Calculated properties

LDA gives Heusler Ru$_{2}$FeSn a unit cell volume (Z = 4) of 225.7 Å³.

PET-MAD-S 1.6 (machine-learned potential) gives Ga$_{5}$N$_{3}$P$_{2}$ (R3m) a conventional cell volume (hexagonal axes, 30 atoms) of 437.9 Å³ and a volume per atom of 14.60 Å³.